Computed values

ordered Sc0.5Al0.5N (R-3m), ε_[11-20] = -0.8%, uniaxial by DFT-PBEsol → theoretical band gap 0.7 eV
BaSiTeO6 (P312) by DFT-HSE06 → cell volume per atom 14 Å^3/atom